DFT results

| compound | symmetry | functional | perceptual lightness L* | color coordinate a* | CIE b* | CIELAB chroma C* |
|---|---|---|---|---|---|---|
| Pt2RhGe | P4/mmm | r2SCAN | 84 | -2 | 2 | 3 |
| Ba3Pt2Au3 | Cmcm | r2SCAN | 68 | 1 | -1 | 1 |